Simulation summary

Nd₇Mn₄InSi₁₂ (space group P4/m) | PBE | unit cell volume 469.4 Å³ | number of formula units Z 1 | volume per atom 19.56 Å³
CaAuF₅ (space group P1̄) | r2SCAN | volume of the unit cell (Z = 1) 118.7 Å³
ZrSiC₂ (space group R3m) | PET-MAD-S 1.6+D3(BJ) (machine-learned potential) | unit-cell volume (hexagonal axes) 159.1 Å³ | number of formula units Z 3 | volume per atom 13.25 Å³
Zn₃As₂O₈ (space group P1̄) | PBEsol | cell volume (Z = 1) 158.4 Å³
K2Cu2GeS4 (space group P2/c) | r2SCAN | unit cell volume (Z = 2) 387.0 Å³
KIn4S5 (space group C2/m) | r2SCAN | unit cell volume 1024 Å³ | number of atoms in the cell 40
Cs₃RbLi₂P₂ (space group Pm) | r2SCAN+SOC | unit-cell volume (8 atoms) 276.5 Å³
MoAs₂ (space group C2/m) | r2SCAN | cell volume 203.5 Å³ | number of formula units Z 4 | volume per atom 16.96 Å³
V₆IrRh₃ (space group Amm2) | PBEsol | unit-cell volume 264.8 Å³ | number of atoms in the cell 20 | volume per atom 13.24 Å³
YScGa₂N₄ (space group R3m) | PBEsol | volume of the unit cell (hexagonal axes) 531.7 Å³ | number of formula units Z 6
MgCl₂ (space group P4₂/mnm) | PBE | unit-cell volume (6 atoms) 134.9 Å³ | volume per atom 22.49 Å³
PrLuSe3 (space group Cmcm) | LDA | cell volume V (Z = 4) 493.4 Å³
ZnAlPS (space group R3m) | LDA | unit-cell volume (hexagonal axes) 231.2 Å³ | number of formula units Z 3 | volume per atom 19.27 Å³
K₃TbGe₃O₈(OH)₂ (space group Pnma) | r2SCAN | volume of the conventional unit cell 1129 Å³ | number of formula units Z 4
CrO (space group P4₂/mmc) | WC (remark: not the ground state) | volume of the unit cell (4 atoms) 45.24 Å³
Pb₂SeS₃ (space group Fmm2) | PBEsol | unit-cell volume 569.8 Å³ | number of atoms in the cell 24